| Compound | Symmetry | Theory | Result |
|---|---|---|---|
| Cu2 Te4 W1 | I-42m | r2SCAN+rVV10 | cell volume (14 atoms) 389.3 Å³; volume per atom 27.81 Å³ |
| Pd1 Zn1 Zr2 | P4/mmm | PBEsol | unit-cell volume (Z = 1) 71.74 Å³ |
| Al2 K1 P1 Se2 | P-4m2 | r2SCAN | unit cell volume 145.7 Å³; number of atoms in the cell 6; volume per atom 24.28 Å³ |
| Sb4 Si3 | Fd-3m | PBEsol | volume of the conventional unit cell 1436 Å³; number of formula units Z 8; volume per atom 25.65 Å³ |
| Co1 Ni1 O5 Sn1 | Pna21 | r2SCAN+U+rVV10 | unit cell volume 323.2 Å³; number of formula units Z 4 |
| Cr1 F6 Na1 Pd1 | R3 | r2SCAN+rVV10 | cell volume V (hexagonal axes) 356.1 Å³; number of atoms in the cell 27; volume per atom 13.19 Å³ |
| Ba1 Cu1 F1 S1 | P4/nmm | SCAN | unit-cell volume (Z = 2) 150.9 Å³ |
| Ge5 Si1 Sn2 | P3m1 | PBE | cell volume 212.6 Å³; number of formula units Z 1 |
| La7 Mn7 O24 Ta1 | R3 | HSE06 | volume of the conventional unit cell (hexagonal axes) 1429 Å³; number of atoms in the cell 117 |
| Au5NiSb | P4/mmm | r2SCAN | conventional cell volume (Z = 1) 130.9 Å³; volume per atom 18.71 Å³ |
| As2 Zr1 | P4/nmm | r2SCAN | unit cell volume (6 atoms) 115.6 Å³; volume per atom 19.27 Å³ |
| Mg2 S1 Te3 Zn2 | R3m | HSE06 | unit cell volume (hexagonal axes, 24 atoms) 690.5 Å³; volume per atom 28.77 Å³ |